Compound; Space group; System; Theory; Transition level above valence band (+1/0) [eV]; Transition level below conduction band (+1/0) [eV]; Transition level above valence band (0/-1) [eV]; Transition level below conduction band (0/-1) [eV]
beta-GeS2; P21/c; Ga on Ge's site, site 4e at 0.17 0.69 0.78; HSE; 0.54; 2.93; 0.64; 2.83